First-principles data

With WC, we obtain for SrPd2P4 [I4/mmm] a cell volume V of 268.2 Å³ and a number of formula units Z of 2. Calculations on Zn2SiO4 [P-3m1, trigonal] with rigid-ion Morse (force field) yield a cell volume V of 145.4 Å³, a number of atoms in the cell of 14 and a volume per atom of 10.38 Å³. With PBE+rVV10L, we obtain for the Co-Ni-Al compound CoNi2Al3 [P4/mmm, tetragonal] a cell volume V (Z = 1) of 71.13 Å³ and a volume per atom of 11.85 Å³. Calculations on Sb2POCl [P4/nmm, tetragonal] with GGA-PBEsol yield a cell volume V of 203.8 Å³ and a number of atoms in the cell of 10. Calculations on Li2SrSnTeSe3 [Cm] with GGA-PBEsol yield a cell volume V (Z = 2) of 418.5 Å³. With optB86b-vdW, we obtain for α-GeSe [Pnma] a cell volume V of 186.0 Å³ and a number of atoms in the cell of 8. Calculations on MoAlGe (molybdenum aluminum germanide) [Fdd2, orthorhombic] with r²SCAN yield a cell volume V (Z = 8) of 358.3 Å³. Calculations on BeHg4STe4 [Imm2, orthorhombic] with r²SCAN yield a cell volume V of 610.9 Å³, a number of formula units Z of 2 and a volume per atom of 30.55 Å³. Calculations on Na2LiGa3I12 [I-4] with r²SCAN+rVV10 yield a cell volume V of 1505 Å³, a number of formula units Z of 2 and a volume per atom of 41.80 Å³. With r²SCAN+rVV10, we obtain for AgTe2I [C2] a cell volume V of 569.1 Å³ and a number of formula units Z of 4. Calculations on SrMgCdH6 (strontium magnesium cadmium hydride) [P312, trigonal] with GGA-PBEsol yield a cell volume V (9 atoms) of 118.9 Å³. With r²SCAN+SOC, we obtain for the In-Ru-Ir-Sn compound InRuIrSn [Imm2, orthorhombic] a cell volume V (Z = 2) of 133.2 Å³.